Calculated properties

## La-Mg-Au-Al compound La$_3$Mg$_2$Au$_3$Al (Amm2, orthorhombic)
DFT (r2SCAN) results
electronic density of states at the Fermi level N(E$_F$): 0.69 per eV per atom

## Sc-Hf-Ga compound Sc$_2$HfGa$_6$ (P6/mmm, hexagonal)
DFT (r2SCAN) results
electronic density of states at the Fermi level N(E$_F$): 0.29 per eV per atom

## IrV$_2$Te$_6$ (iridium vanadium telluride) (C2/m, monoclinic)
DFT (r2SCAN) results
electronic density of states at the Fermi level N(E$_F$): 0.22 per eV per atom

## Th3SnC (Cmcm)
DFT (r2SCAN) results
electronic density of states at the Fermi level N(E$_F$): 0.74 per eV per atom

## Mg2ZrRh2 (Cmmm)
DFT (r2SCAN) results
electronic density of states at the Fermi level N(E$_F$): 0.42 per eV per atom

## Al$_2$AgIr$_2$CoTi$_2$ (P$\bar{4}$m2, tetragonal)
DFT (r2SCAN) results
electronic density of states at the Fermi level N(E$_F$): 0.56 per eV per atom

## Sc-Hf-Ga compound ScHfGa$_2$ (P4/mmm, tetragonal)
DFT (r2SCAN) results
electronic density of states at the Fermi level N(E$_F$): 0.63 per eV per atom

## Ca-Hf-Bi compound CaHfBi$_2$ (R$\bar{3}$m, rhombohedral)
r2SCAN+rVV10 results
electronic density of states at the Fermi level N(E$_F$): 0.19 per eV per atom

## Rb3U2NpS6 (C2/m)
r2SCAN+rVV10 results
electronic density of states at the Fermi level N(E$_F$): 0.11 per eV per atom

## Ba6AsP2 (C2/m)
r2SCAN+rVV10 results
electronic density of states at the Fermi level N(E$_F$): 0.096 per eV per atom

## Ca$_2$NiPdN (calcium nickel palladium nitride) (P4/mmm, tetragonal)
DFT (r2SCAN) results
electronic density of states at the Fermi level N(E$_F$): 0.36 per eV per atom

## Ti$_{10}$ZnSb$_5$ (titanium zinc antimonide) (I422, tetragonal)
DFT (r2SCAN) results
electronic density of states at the Fermi level N(E$_F$): 0.82 per eV per atom